ordered Cs0.5Rb0.5H2P (space group Pm)
functional: DFT-PBEsol
cell volume V (8 atoms): 188.3 Å³

HfNb3 (space group Fm-3m)
functional: DFT-PBEsol
cell volume V (16 atoms): 293.1 Å³

Hf2Pt2InSb (space group I-42d)
functional: DFT-r2SCAN
cell volume V: 511.9 Å³
number of atoms in the cell: 24

wurtzite indium(III) nitride (space group P63mc)
functional: rev-vdW-DF2
unit cell volume (4 atoms): 64.61 Å³

TiVSi4 (space group F222)
functional: DFT-r2SCAN
cell volume V: 316.8 Å³
number of formula units Z: 4
volume per atom: 13.20 Å³

Cs2SrICl3 (space group Pnma)
functional: r2SCAN+rVV10
volume of the unit cell (28 atoms): 1144 Å³

Sc3Cu (space group Pm-3m)
functional: PET-OMat-S (machine-learned potential)
volume of the conventional unit cell: 82.52 Å³
number of atoms in the cell: 4

tin ditelluride (space group P63mc)
functional: r2SCAN+rVV10
unit cell volume: 190.6 Å³
number of formula units Z: 2
volume per atom: 31.77 Å³

V2NbN3 (space group P-62m)
functional: TPSS
unit cell volume: 123.3 Å³
number of atoms in the cell: 12
volume per atom: 10.28 Å³

PdCo2 (space group P-3m1)
functional: DFT-PBEsol
volume of the conventional unit cell: 35.98 Å³
number of atoms in the cell: 3

LiRh4ZnGa2 (space group P4/mmm)
functional: PET-OMAD-S (machine-learned potential)
conventional cell volume: 103.3 Å³
number of atoms in the cell: 8
volume per atom: 12.92 Å³

ScAlC (space group Cmcm)
functional: DFT-r2SCAN
unit cell volume (12 atoms): 170.3 Å³